| Formula | Space group | System | Functional | Remark | Result |
|---|---|---|---|---|---|
| CuS₂Y | Pnma | - | r²SCAN | without LO-TO splitting | top zone-centre optical mode 372 1/cm |
| Mg2NbRh3 | P-3m1 | (0001) surface, ending in Rh over Mg | r²SCAN | - | WF 4.32 eV |
| CuOSeY | P4/nmm | (001) surface plane, top layer a half-occupied layer of Cu, then Se, from the bulk band edges | r²SCAN | - | E_vac − E_VBM 5.17 eV |
| CoGe₂Pt | P2₁/m | - | r²SCAN | - | ε1 at 633 nm 7.9; imaginary relative permittivity (2nk) at 633 nm 23 |
| Sr2Ir4AlSi3 | P-4m2 | (001) surface, ending in Si over 2 Ir | r²SCAN | - | WF 5.07 eV |
| ReV₃ | Fm-3m | (110) surface plane | r²SCAN | - | WF 4.75 eV |
| Ca₉Ge₃N₂ | P-3m1 | - | r²SCAN | - | calculated band gap 0.00 eV |
| GaSe₃Th₄ | Pm-3m | - | r²SCAN+rVV10 | - | absorptive part of the interband relative permittivity at 3 eV 7.8; absorptive part of the interband relative permittivity at 5 eV 5.1 |
| AgAu₄La | F-43m | - | r²SCAN | - | incompressibility 115 GPa |
| CoSbSc₂ | P2₁/m | - | r²SCAN | - | magnitude of the Co spin magnetic moment with spin-orbit coupling 1.25 μ_B |
| HgIn4P4S | R3m | Mg on In's site, site 3a at 0 0 0.6, in the growth that favours it most | r²SCAN+rVV10 with HSE06 band edges | - | ΔHf (EF = E_VBM + Eg/2) 1.61 eV |
| BiFO₃Te | Pca2₁ | - | r²SCAN | - | mh* (∥ c) 2.2 m0; hole effective mass along [010] 4.4 m0; hole effective mass along [100] 7.0 m0 |
| Al₂GeO₅ | C2/c | - | r²SCAN | - | mass density 4.76 g/cc; energy relative to the most stable decomposition products 29 meV per atom; E_coh per atom 5.89 eV per atom |
| As₂La₆Sb₃Se | C2/m | 121Sb Mössbauer effect | r²SCAN+rVV10 | - | average Mössbauer isomer shift (IS) referenced to InSb 1.09 mm/s |
| R-3 In6WO12(0001) on P63/mmc MoSe2(0001) | - | - | r²SCAN+rVV10 | - | W_sep 0.391 J/m^2; shortest interfacial contact distance 3.06 Å; interface dipole 0.424 eV |
| CdInSr | C2/m | - | r²SCAN | - | average volume per atom 29.3 Å^3/atom |
| AuK₂ | P6/mmm | - | r²SCAN | - | elastic constant C44 2.58 GPa |
| Be₃Pt₄Ta | P4/mmm | - | r²SCAN | - | ρ × λ (worst axis) 19.0 ×10⁻¹⁶ Ω m² |
| AgAuF₅ | P-1 | - | r²SCAN shifted to the HSE06 gap | - | index of refraction at 28° to the b-axis for a wavelength of 589 nm 1.76; n(589 nm) at 18° from c 2.00; na(589 nm) 4.03 |
| HfWZn₄ | F-43m | - | r²SCAN | - | electronic density of states at the Fermi level N(EF) 0.43 per eV per atom |
| AgAsO3 | C2/m | - | r²SCAN | - | ∂Eg/∂p 7.3 meV/GPa; calculated bandgap volume deformation potential αV -0.86 eV; calculated derivative of the smallest direct gap with respect to ln V -0.86 eV; bulk modulus 117 GPa |
| Y4ThN5 | I4/m | - | r²SCAN | - | E_surf for the lowest-energy termination of the most easily formed face 1.13 J/m^2; work function Φ for the most stable facet and termination 1.61 eV |
| CN₇Ta₈ | Fm-3m | - | r²SCAN | - | unscreened Drude ħω_p 7.89 eV; ħω of the lowest plasmon 19.91 eV; LSPR quality factor −ε′/ε″ (λ = 633 nm) 2.7; fraction of incident sunlight absorbed by an opaque specimen 12 %; luminous transmittance T_lum for a 10 nm thin film 25 %; average imaginary part of the interband relative permittivity (800–2500 nm) 72 |
| YCrIrO6 | P-31c | at 300 K | r²SCAN+U | - | frequency at which the normalised accumulated lattice thermal conductivity reaches 50% 66 1/cm; frequency at which the normalised accumulated lattice thermal conductivity reaches 90% 153 1/cm |